DFT results

Q: What does r²SCAN give for CaZnF4 [I4_1/a] (temperature: 300)?
A: The lattice thermal conductivity in its best direction at 300 K by the Boltzmann equation in r2SCAN is 2.21 W/(m K), the lattice thermal conductivity in r2SCAN at 300 K in the worst direction is 1.60 W/(m K), the ratio of the lattice thermal conductivity in r2SCAN at 300 K in the best direction to that in the worst is 1.4, the mean lattice thermal conductivity with one isotope of each element at 300 K by the Boltzmann equation in r2SCAN is 2.01 W/(m K), the mean width of the phonons, as a share of their frequency, at 300 K by the Boltzmann equation in r2SCAN is 6.2 % and the free path beyond which half of the heat is carried at 300 K by the Boltzmann equation in r2SCAN is 2.7 nm.

Q: What does r2SCAN+rVV10 give for Sr3BiN [Pm-3m] (temperature: 300)?
A: The lattice thermal conductivity in its best direction at 300 K by the Boltzmann equation in r2SCAN is 3.08 W/(m K), the mean lattice thermal conductivity with one isotope of each element at 300 K by the Boltzmann equation in r2SCAN is 3.09 W/(m K), the share of the heat-carrying phonons' scattering that is by four-phonon collisions at 300 K by the Boltzmann equation in r2SCAN is 15 % and the free path beyond which half of the heat is carried at 300 K by the Boltzmann equation in r2SCAN is 7.3 nm.

Task: estimate the r²SCAN result for AuRhO2 [P6_3/mmc] (temperature: 300).
Answer: lattice thermal conductivity in its best direction at 300 K by the Boltzmann equation in r2SCAN 79.59 W/(m K), lattice thermal conductivity in its worst direction at 300 K by the Boltzmann equation in r2SCAN 62.89 W/(m K), ratio of the best direction's lattice thermal conductivity to the worst's at 300 K by the Boltzmann equation in r2SCAN 1.27, mean lattice thermal conductivity with one isotope of each element at 300 K by the Boltzmann equation in r2SCAN 74.12 W/(m K), mean width of the phonons, as a share of their frequency, at 300 K by the Boltzmann equation in r2SCAN 0.4 % and share of the lattice thermal conductivity that is tunnelling between modes at 300 K by the Boltzmann equation in r2SCAN 0.0 %

Task: estimate the r²SCAN result for LiAlSi2O6 [P4_3] (temperature: 300).
Answer: lattice thermal conductivity in its best direction at 300 K by the Boltzmann equation in r2SCAN 2.18 W/(m K), mean lattice thermal conductivity with one isotope of each element at 300 K by the Boltzmann equation in r2SCAN 2.19 W/(m K), share of the heat-carrying phonons' scattering that is by four-phonon collisions at 300 K by the Boltzmann equation in r2SCAN 30 % and free path beyond which half of the heat is carried at 300 K by the Boltzmann equation in r2SCAN 2.5 nm

Task: estimate the r²SCAN result for TiGeO4 [Pmmm] (temperature: 300, grain: 20).
Answer: lattice thermal conductivity in its best direction at 300 K by the Boltzmann equation in r2SCAN 18.93 W/(m K), mean lattice thermal conductivity with one isotope of each element at 300 K by the Boltzmann equation in r2SCAN 11.81 W/(m K), share of the heat-carrying phonons' scattering that is by four-phonon collisions at 300 K by the Boltzmann equation in r2SCAN 13 % and free path beyond which half of the heat is carried at 300 K by the Boltzmann equation in r2SCAN 12.7 nm

Q: What does r2SCAN+rVV10 give for Tl2Cu2HfSe4 [C2/m] (temperature: 300)?
A: The lattice thermal conductivity in its best direction at 300 K by the Boltzmann equation in r2SCAN is 1.12 W/(m K), the lattice thermal conductivity in its worst direction at 300 K by the Boltzmann equation in r2SCAN is 0.50 W/(m K), the ratio of the best direction's lattice thermal conductivity to the worst's at 300 K by the Boltzmann equation in r2SCAN is 2.24, the mean lattice thermal conductivity with one isotope of each element at 300 K by the Boltzmann equation in r2SCAN is 0.81 W/(m K), the mean width of the phonons, as a share of their frequency, in r2SCAN with dispersion forces at 300 K is 6.1 % and the share of the lattice thermal conductivity that is tunnelling between modes in r2SCAN with dispersion forces at 300 K is 17 %.

Q: What does r2SCAN+rVV10 give for Dy3AgSiSe7 [P63] (temperature: 300)?
A: The lattice thermal conductivity in its best direction at 300 K by the Boltzmann equation in r2SCAN is 1.57 W/(m K), the mean lattice thermal conductivity with one isotope of each element at 300 K by the Boltzmann equation in r2SCAN is 1.14 W/(m K), the share of the heat-carrying phonons' scattering that is by four-phonon collisions at 300 K by the Boltzmann equation in r2SCAN is 8 %, the free path beyond which half of the heat is carried at 300 K by the Boltzmann equation in r2SCAN is 15.7 nm, the lattice thermal conductivity along a at 300 K by the Boltzmann equation in r2SCAN is 0.90 W/(m K) and the lattice thermal conductivity along b at 300 K by the Boltzmann equation in r2SCAN is 0.90 W/(m K).

Task: estimate the r²SCAN result for CsNbMoN4 [P63] (temperature: 300).
Answer: lattice thermal conductivity in its best direction at 300 K by the Boltzmann equation in r2SCAN 2.44 W/(m K), mean lattice thermal conductivity with one isotope of each element at 300 K by the Boltzmann equation in r2SCAN 1.72 W/(m K), mean width of the phonons, as a share of their frequency, in r2SCAN at 300 K 5.9 %, share of the heat-carrying phonons' scattering that is by four-phonon collisions at 300 K by the Boltzmann equation in r2SCAN 31 % and free path beyond which half of the heat is carried at 300 K by the Boltzmann equation in r2SCAN 2.0 nm

Task: estimate the r²SCAN result for Li2PtO3 [C2/m] (temperature: 300, grain: 20).
Answer: lattice thermal conductivity in its best direction at 300 K by the Boltzmann equation in r2SCAN 4.63 W/(m K), mean lattice thermal conductivity with one isotope of each element at 300 K by the Boltzmann equation in r2SCAN 4.07 W/(m K), share of the heat-carrying phonons' scattering that is by four-phonon collisions at 300 K by the Boltzmann equation in r2SCAN 22 % and free path beyond which half of the heat is carried at 300 K by the Boltzmann equation in r2SCAN 16.7 nm

Task: estimate the r2SCAN+rVV10 result for ordered Rb0.5K0.5Te [P6_3/mmc] (temperature: 300).
Answer: lattice thermal conductivity in its best direction at 300 K by the Boltzmann equation in r2SCAN 0.60 W/(m K), lattice thermal conductivity in its worst direction at 300 K by the Boltzmann equation in r2SCAN 0.51 W/(m K), ratio of the best direction's lattice thermal conductivity to the worst's at 300 K by the Boltzmann equation in r2SCAN 1.19, mean lattice thermal conductivity with one isotope of each element at 300 K by the Boltzmann equation in r2SCAN 0.57 W/(m K), mean width of the phonons, as a share of their frequency, at 300 K by the Boltzmann equation in r2SCAN 7.7 % and share of the lattice thermal conductivity that is tunnelling between modes at 300 K by the Boltzmann equation in r2SCAN 14 %

Task: estimate the r²SCAN result for BeScON [P3m1] (temperature: 300).
Answer: lattice thermal conductivity in its best direction at 300 K by the Boltzmann equation in r2SCAN 8.58 W/(m K), mean lattice thermal conductivity with one isotope of each element at 300 K by the Boltzmann equation in r2SCAN 6.34 W/(m K), share of the heat-carrying phonons' scattering that is by four-phonon collisions at 300 K by the Boltzmann equation in r2SCAN 16 % and free path beyond which half of the heat is carried at 300 K by the Boltzmann equation in r2SCAN 19.4 nm

Task: estimate the r²SCAN result for Er2OS2 [P21/c].
Answer: lattice thermal conductivity in its best direction at 300 K by the Boltzmann equation in r2SCAN 4.29 W/(m K), free path beyond which half of the heat is carried at 300 K by the Boltzmann equation in r2SCAN 44.1 nm, mean lattice thermal conductivity with one isotope of each element at 300 K by the Boltzmann equation in r2SCAN 3.79 W/(m K) and share of the heat-carrying phonons' scattering that is by four-phonon collisions at 300 K by the Boltzmann equation in r2SCAN 4 %

Task: estimate the r²SCAN result for Gd2S3-type Sc2O3.
Answer: lattice thermal conductivity in its best direction at 300 K by the Boltzmann equation in r2SCAN 6.36 W/(m K), free path beyond which half of the heat is carried at 300 K by the Boltzmann equation in r2SCAN 3.1 nm, mean lattice thermal conductivity with one isotope of each element at 300 K by the Boltzmann equation in r2SCAN 4.09 W/(m K) and share of the heat-carrying phonons' scattering that is by four-phonon collisions at 300 K by the Boltzmann equation in r2SCAN 17 %

Task: estimate the r²SCAN result for ZnInGaO4 [R3m] (temperature: 300).
Answer: lattice thermal conductivity in its best direction at 300 K by the Boltzmann equation in r2SCAN 25.56 W/(m K), mean lattice thermal conductivity with one isotope of each element at 300 K by the Boltzmann equation in r2SCAN 23.29 W/(m K), share of the heat-carrying phonons' scattering that is by four-phonon collisions at 300 K by the Boltzmann equation in r2SCAN 6 % and free path beyond which half of the heat is carried at 300 K by the Boltzmann equation in r2SCAN 141.0 nm

Task: estimate the r2SCAN+rVV10 result for SrMg2Sb2 [P-3m1].
Answer: lattice thermal conductivity in its best direction at 300 K by the Boltzmann equation in r2SCAN 8.27 W/(m K)

Q: What does r²SCAN give for ordered K0.25Na0.75S [P-3m1] (temperature: 300)?
A: The lattice thermal conductivity in its best direction at 300 K by the Boltzmann equation in r2SCAN is 1.81 W/(m K), the lattice thermal conductivity in its worst direction at 300 K by the Boltzmann equation in r2SCAN is 1.11 W/(m K), the ratio of the best direction's lattice thermal conductivity to the worst's at 300 K by the Boltzmann equation in r2SCAN is 1.63, the mean lattice thermal conductivity with one isotope of each element at 300 K by the Boltzmann equation in r2SCAN is 1.58 W/(m K), the mean width of the phonons, as a share of their frequency, at 300 K by the Boltzmann equation in r2SCAN is 5.4 % and the free path beyond which half of the heat is carried at 300 K by the Boltzmann equation in r2SCAN is 6.6 nm.

Q: What does r²SCAN give for Cs2TiO3 [Cmce] (temperature: 300)?
A: The lattice thermal conductivity in its best direction at 300 K by the Boltzmann equation in r2SCAN is 1.69 W/(m K), the mean lattice thermal conductivity with one isotope of each element at 300 K by the Boltzmann equation in r2SCAN is 1.03 W/(m K), the share of the heat-carrying phonons' scattering that is by four-phonon collisions at 300 K by the Boltzmann equation in r2SCAN is 20 % and the free path beyond which half of the heat is carried at 300 K by the Boltzmann equation in r2SCAN is 4.2 nm.

Q: What does r²SCAN give for Zn3WN4 [Pmn2_1] (temperature: 300)?
A: The lattice thermal conductivity in its best direction at 300 K by the Boltzmann equation in r2SCAN is 40.25 W/(m K), the mean lattice thermal conductivity with one isotope of each element at 300 K by the Boltzmann equation in r2SCAN is 42.72 W/(m K), the share of the heat-carrying phonons' scattering that is by four-phonon collisions at 300 K by the Boltzmann equation in r2SCAN is 8 % and the free path beyond which half of the heat is carried at 300 K by the Boltzmann equation in r2SCAN is 213.5 nm.

Task: estimate the r²SCAN result for Si3P2 [C2/m] (temperature: 300).
Answer: lattice thermal conductivity in its best direction at 300 K by the Boltzmann equation in r2SCAN 76.05 W/(m K), lattice thermal conductivity in r2SCAN at 300 K in the worst direction 6.74 W/(m K), ratio of the lattice thermal conductivity in r2SCAN at 300 K in the best direction to that in the worst 11.3, mean lattice thermal conductivity with one isotope of each element at 300 K by the Boltzmann equation in r2SCAN 39.99 W/(m K), mean width of the phonons, as a share of their frequency, in r2SCAN at 300 K 0.4 % and share of the lattice thermal conductivity that is tunnelling between modes at 300 K by the Boltzmann equation in r2SCAN 0.0 %

Q: What does r²SCAN give for delafossite AgRhO2 [R-3m] (temperature: 300)?
A: The lattice thermal conductivity in its best direction at 300 K by the Boltzmann equation in r2SCAN is 72.93 W/(m K), the lattice thermal conductivity in its worst direction at 300 K by the Boltzmann equation in r2SCAN is 39.47 W/(m K), the ratio of the best direction's lattice thermal conductivity to the worst's at 300 K by the Boltzmann equation in r2SCAN is 1.85, the mean lattice thermal conductivity with one isotope of each element at 300 K by the Boltzmann equation in r2SCAN is 62.37 W/(m K), the mean width of the phonons, as a share of their frequency, at 300 K by the Boltzmann equation in r2SCAN is 0.7 % and the share of the lattice thermal conductivity that is tunnelling between modes at 300 K by the Boltzmann equation in r2SCAN is 0.0 %.

Q: What does r²SCAN give for KScO2 [R-3m]?
A: The lattice thermal conductivity in its best direction at 300 K by the Boltzmann equation in r2SCAN is 11.33 W/(m K), the free path beyond which half of the heat is carried at 300 K by the Boltzmann equation in r2SCAN is 15.9 nm, the mean lattice thermal conductivity with one isotope of each element at 300 K by the Boltzmann equation in r2SCAN is 10.02 W/(m K) and the share of the heat-carrying phonons' scattering that is by four-phonon collisions at 300 K by the Boltzmann equation in r2SCAN is 7 %.

Q: What does r2SCAN+rVV10 give for CsAgCdTe2 [P2_1/c] (temperature: 300)?
A: The lattice thermal conductivity in its best direction at 300 K by the Boltzmann equation in r2SCAN is 0.40 W/(m K), the mean lattice thermal conductivity with one isotope of each element at 300 K by the Boltzmann equation in r2SCAN is 0.37 W/(m K), the share of the heat-carrying phonons' scattering that is by four-phonon collisions at 300 K by the Boltzmann equation in r2SCAN is 20 % and the free path beyond which half of the heat is carried at 300 K by the Boltzmann equation in r2SCAN is 17.7 nm.

Task: estimate the r²SCAN result for LaThN2Br [P3m1] (temperature: 300).
Answer: lattice thermal conductivity in its best direction at 300 K by the Boltzmann equation in r2SCAN 10.59 W/(m K), lattice thermal conductivity in its worst direction at 300 K by the Boltzmann equation in r2SCAN 2.30 W/(m K), ratio of the best direction's lattice thermal conductivity to the worst's at 300 K by the Boltzmann equation in r2SCAN 4.60, mean lattice thermal conductivity with one isotope of each element at 300 K by the Boltzmann equation in r2SCAN 7.88 W/(m K), mean width of the phonons, as a share of their frequency, at 300 K by the Boltzmann equation in r2SCAN 1.2 % and share of the lattice thermal conductivity that is tunnelling between modes at 300 K by the Boltzmann equation in r2SCAN 1 %

Task: estimate the r²SCAN result for layered LiRhO2 (temperature: 300, grain: 20).
Answer: lattice thermal conductivity in its best direction at 300 K by the Boltzmann equation in r2SCAN 8.78 W/(m K), lattice thermal conductivity in its worst direction at 300 K by the Boltzmann equation in r2SCAN 2.91 W/(m K), ratio of the best direction's lattice thermal conductivity to the worst's at 300 K by the Boltzmann equation in r2SCAN 3.02, mean lattice thermal conductivity with one isotope of each element at 300 K by the Boltzmann equation in r2SCAN 6.85 W/(m K), mean width of the phonons, as a share of their frequency, at 300 K by the Boltzmann equation in r2SCAN 5.6 % and share of the lattice thermal conductivity that is tunnelling between modes at 300 K by the Boltzmann equation in r2SCAN 5 %